First-principles data

Eu1 H1 O2 (space group No. 166)
functional: PBE
volume of the unit cell (hexagonal axes, 24 atoms): 335.0 Å³

C1 Nb1 Ta1 (space group No. 164)
functional: PBEsol
conventional cell volume (6 atoms): 82.28 Å³